DFT results

DFT-r2SCAN gives CuBr (P63/mmc, #194) an energy above hull (E_hull) of 91 meV atom⁻¹, a cohesion energy of 2.90 eV atom⁻¹ and a mass density of 5.35 g/cm^3. Experimentally, CuBr (F-43m) has a cohesive energy of 557 kJ/mol (heats of formation) and a density of 5 g/cm³.
r2SCAN+SOC gives Ta incorporated on the Ca sublattice (next to 6 Ge) in CaInGe (P63/mmc, #194) (dopant: Ta, 25%) (remark: doubtful: it relaxed to a cell whose proportions differ from the given one's by over 8%) an electronic density of states near the Fermi level (within about 0.4 eV) of 0.466 states/eV per atom.